formula, symmetry, case, measured, functional, remark, result
TaVAl, "Imma, no. 74", -, -, r2SCAN, -, volume 15.4 Å³/atom
InAl3Sb2As2, "Cm, no. 8", -1.6% biaxial strain in the (010) plane, -, PBEsol, without LO-TO splitting, highest zone-center phonon 361 cm-1
MgIrIn, "Fddd, no. 70", -, -, r2SCAN, -, quadrupole coupling size (In) 467 MHz; highest NQR line (In) 73.5 MHz
TlAgPuCl6, "P-31c, no. 163", -, -, r2SCAN+U, -, energy above hull 20 meV/atom; density 4.41 g/cm³
YMnIrSi2, "I-4m2, no. 119", -, -, r2SCAN, -, resistivity times mean free path along worst axis 31.5 ×10⁻¹⁶ Ω m²
Ba2Mn(BO3)2, "R-3m, no. 166", -, -, r2SCAN+U, -, electron density of states mass 0.50 m_e; effective density of conduction states at 300 K 9e+18 per cm³; distance to the next conduction band of its spin 0.24 eV; hole mass 2.1 m_e; hole density of states mass 3.7 m_e; effective density of valence states at 300 K 1.8e+20 per cm³
MgCdZn2S4, "I-42m, no. 121", -, -, HSE06, -, computed least direct gap 3.21 eV
rhombohedral Sb2Se3, "R-3m, no. 166", hole transport, -, r2SCAN + SOC, "The undoped crystal's own electrons and holes change the coefficient by 10 μV/K or more up to 10¹⁸ per cm³ at 300 K, up to 10¹⁹ at 600 K and up to 10²⁰ at 900 K, and the second set's often at heavier doping and lower temperature too. Those values hang on the gap, and on giving electrons and holes the same relaxation time. r2SCAN usually makes a gap too narrow. HSE06 gives these bands a gap of 0.19 eV", Seebeck coefficient at 300 K (doping 1e+18 per cm³) 192 μV/K; Seebeck coefficient at 300 K (doping 1e+19 per cm³) 132 μV/K; Seebeck coefficient at 300 K (doping 1e+20 per cm³) 135 μV/K
Nb2PS10, P21212, "F on S's site, site 4c at 0.19 0.72 0.07, in the growth that favours it most", -, r2SCAN+rVV10 with HSE06 band edges, further charges may be stable, formation energy with Fermi level in mid gap 1.39 eV
Ga4AlAs3Sb2, "R3m, no. 160", -1.2% biaxial strain in the (10-10) plane, -, PBEsol, -, lowest optical phonon at the zone centre (negative if imaginary) 34.72 cm⁻¹
Li4TaNb3O12, R3, "(10-10) surface, ending in 4 O over Li4TaNb3O4, from the bulk band edges", -, r2SCAN, -, surface electron affinity 4.35 eV
CaIn2Ge, "P4/mmm, no. 123", -, -, r2SCAN, -, permittivity at 633 nm (ε1) -23; permittivity at 633 nm (ε2) 18
cubic BAs(110) deposited on orthorhombic LaLuO3(100), -, -, -, r2SCAN+rVV10, -, work of separation 1.78 J/m²; shortest distance across 1.44 Å; interface dipole 2.43 eV
CaTiO3, "Pbcm, no. 57", -, "CaTiO3 (perovskite, Pnma): static permittivity 165 (298 K)", r2SCANh, -, static dielectric constant 130.6
AgICl, "C2/m, no. 12", -, -, r2SCAN+rVV10, -, field gradient Vzz (Ag) 1.84 ×10²¹ V/m²; field gradient's asymmetry (Ag) 0.46; field gradient Vzz (I) -63.5 ×10²¹ V/m²; field gradient's asymmetry (I) 0.88; quadrupole coupling size (I) 1057 MHz; highest NQR line (I) 285 MHz
CuP2O6, "C2/c, no. 15", -, -, r2SCAN, -, hole mass (at 14° from c) 27 m_e; hole mass (along b) 37 m_e
Sc6OsO12, R-3, -, -, "r2SCAN with the gap of HSE06, with independent particles", -, film's extinction coefficient k at 193 nm 0.30; film's refractive index n at 193 nm 2.60
C4H3KN2O2S, P2/c, -, -, HSE06, -, computed least direct gap 4.13 eV; computed band gap with spin-orbit coupling 4.13 eV
RbAuHfTe3, "P21/m, no. 11", -, -, r2SCAN+rVV10, -, mean Bader basin volume (Rb) 28.1 Å³; mean Bader basin volume (Au) 24.1 Å³; mean Bader basin volume (Hf) 14.7 Å³; mean Bader basin volume (Te) 40.2 Å³
B-type Y2O3(001), -, 5.6 Å film, -, HISS, -, surface ionization energy 4.11 eV
Cu2HgSiTe2S2, "C2, no. 5", -, -, r2SCAN, -, mean on site force constant (Cu) 56 N/m; mean on site force constant (Hg) 61 N/m; mean on site force constant (Si) 212 N/m; mean on site force constant (Te) 131 N/m; mean on site force constant (S) 140 N/m
FeSn2O2Cl2, "C2/m, no. 12", -, -, r2SCAN+U+rVV10, -, bulk over shear modulus 1.76; longitudinal sound speed 3.50 km/s; transverse sound speed 1.99 km/s; mean sound speed 2.21 km/s; Debye temperature 245 K; minimum lattice thermal conductivity 0.58 W/(m K)
PbHfSe3, "Amm2, no. 38", -, -, SCAN0, -, computed smallest direct gap 2.679 eV; median energy of the optical transitions 4.942 eV
MgCdS2, "I-42d, no. 122", -, -, HSEsol, -, static dielectric constant 7.3